* PrCo4B in P6/mmm: PBEsol a-axis resistivity at room temperature 66 μΩ-cm, c-axis resistivity at room temperature 20 μΩ-cm
* LaYMg2Ag4 in R-3m: r2SCAN a-axis resistivity at room temperature 34 μΩ-cm, c-axis resistivity at room temperature 50 μΩ-cm
* PrAgSb2 in P4/nmm: r2SCAN a-axis resistivity at room temperature 17 μΩ-cm, c-axis resistivity at room temperature 170 μΩ-cm
* CaMg₂Au₄ in I4/mmm: PBEsol with spin–orbit coupling a-axis resistivity at room temperature 10 μΩ-cm, c-axis resistivity at room temperature 15 μΩ-cm
* Tb₂Au₂In in P4/mbm: r2SCAN a-axis resistivity at room temperature 76 μΩ-cm, c-axis resistivity at room temperature 32 μΩ-cm
* Zr₂Al₄C₅ in R3̄m: r2SCAN a-axis resistivity at room temperature 42 μΩ-cm, c-axis resistivity at room temperature 190 μΩ-cm
* CaAu₄Cd₂ in I4/mmm: PBEsol with spin–orbit coupling a-axis resistivity at room temperature 12 μΩ-cm, c-axis resistivity at room temperature 17 μΩ-cm
* HfZr₂B₆ in P6/mmm: PBEsol with spin–orbit coupling a-axis resistivity at room temperature 4.7 μΩ-cm, c-axis resistivity at room temperature 5.8 μΩ-cm
* PrSn₂ in Cmmm: r2SCAN a-axis resistivity at room temperature 24 μΩ-cm, 300 K resistivity in the b direction 45 μΩ-cm, c-axis resistivity at room temperature 28 μΩ-cm
* Ti₈ON₄ in P4̄m2: r2SCAN a-axis resistivity at room temperature 90 μΩ-cm, c-axis resistivity at room temperature 77 μΩ-cm